{"formula": "C5H3AgO3", "sg": "P2_1/c, no. 14", "xc": "r2SCAN+rVV10", "single-crystal elastic constant C44 [GPa]": 17.3, "single-crystal elastic constant C55 [GPa]": 8.6, "single-crystal elastic constant C66 [GPa]": 10.9, "single-crystal elastic constant C15 [GPa]": 10.7, "single-crystal elastic constant C25 [GPa]": -1.4, "single-crystal elastic constant C35 [GPa]": -1.5}
{"formula": "BaSr3Zr4O12 (barium strontium zirconium oxide)", "sg": "Pm, no. 6", "xc": "r²SCAN", "single-crystal elastic constant C11 [GPa]": 271, "single-crystal elastic constant C12 [GPa]": 105, "single-crystal elastic constant C13 [GPa]": 107, "single-crystal elastic constant C22 [GPa]": 277, "single-crystal elastic constant C23 [GPa]": 90.2, "single-crystal elastic constant C33 [GPa]": 272}
{"formula": "Ni3Cu intermetallic", "sg": "Imm2, no. 44", "xc": "r²SCAN", "single-crystal elastic constant C44 [GPa]": 54.5, "single-crystal elastic constant C55 [GPa]": 81.0, "single-crystal elastic constant C66 [GPa]": 66.9}
{"formula": "BaCu2SnSe3S", "sg": "P1, no. 1", "xc": "r2SCAN+rVV10", "single-crystal elastic constant C24 [GPa]": 1.7, "single-crystal elastic constant C25 [GPa]": 6.7, "single-crystal elastic constant C26 [GPa]": 10.1, "single-crystal elastic constant C34 [GPa]": -1.0, "single-crystal elastic constant C35 [GPa]": 10.2, "single-crystal elastic constant C36 [GPa]": 1.4}
{"formula": "PdNF", "sg": "P-1, no. 2", "xc": "r2SCAN+rVV10", "single-crystal elastic constant C24 [GPa]": 4.4, "single-crystal elastic constant C25 [GPa]": 2.5, "single-crystal elastic constant C26 [GPa]": -23.8, "single-crystal elastic constant C34 [GPa]": 46.8, "single-crystal elastic constant C35 [GPa]": 6.2, "single-crystal elastic constant C36 [GPa]": 3.3}
{"formula": "Sc3Ge2 (scandium germanide)", "sg": "P4/mbm, no. 127", "xc": "r²SCAN", "single-crystal elastic constant C11 [GPa]": 193, "single-crystal elastic constant C12 [GPa]": 45.0, "single-crystal elastic constant C13 [GPa]": 50.3, "single-crystal elastic constant C33 [GPa]": 153, "single-crystal elastic constant C44 [GPa]": 72.5, "single-crystal elastic constant C66 [GPa]": 29.4}
{"formula": "ReGe2", "sg": "C2/m", "xc": "r²SCAN", "single-crystal elastic constant C44 [GPa]": 146, "single-crystal elastic constant C55 [GPa]": 105, "single-crystal elastic constant C66 [GPa]": 103, "single-crystal elastic constant C15 [GPa]": 15.5, "single-crystal elastic constant C25 [GPa]": 11.6, "single-crystal elastic constant C35 [GPa]": -16.7}
{"formula": "Sc2ZnAl3 intermetallic", "sg": "Fmmm, no. 69", "xc": "r²SCAN", "single-crystal elastic constant C11 [GPa]": 133, "single-crystal elastic constant C12 [GPa]": 46.8, "single-crystal elastic constant C13 [GPa]": 46.4, "single-crystal elastic constant C22 [GPa]": 201, "single-crystal elastic constant C23 [GPa]": 46.3, "single-crystal elastic constant C33 [GPa]": 202}
{"formula": "CuFe5(PO4)6", "sg": "R3, no. 146", "xc": "r2SCAN+U", "single-crystal elastic constant C11 [GPa]": 250, "single-crystal elastic constant C12 [GPa]": 129, "single-crystal elastic constant C13 [GPa]": 101, "single-crystal elastic constant C33 [GPa]": 216, "single-crystal elastic constant C44 [GPa]": 51.3, "single-crystal elastic constant C14 [GPa]": 4.0}
{"formula": "La2Pt6Ga", "sg": "C2/m", "xc": "r²SCAN", "single-crystal elastic constant C11 [GPa]": 236, "single-crystal elastic constant C12 [GPa]": 117, "single-crystal elastic constant C13 [GPa]": 112, "single-crystal elastic constant C22 [GPa]": 249, "single-crystal elastic constant C23 [GPa]": 118, "single-crystal elastic constant C33 [GPa]": 214}
{"formula": "GaV3O9 (gallium vanadium oxide)", "sg": "C2/c, no. 15", "xc": "r²SCAN", "single-crystal elastic constant C44 [GPa]": 20.5, "single-crystal elastic constant C55 [GPa]": 41.5, "single-crystal elastic constant C66 [GPa]": 41.4, "single-crystal elastic constant C15 [GPa]": -7.1, "single-crystal elastic constant C25 [GPa]": 3.8, "single-crystal elastic constant C35 [GPa]": 6.4}
{"formula": "Ca2FeSbO6", "sg": "P2_1/m, no. 11", "xc": "r2SCAN+U", "single-crystal elastic constant C46 [GPa]": -0.7}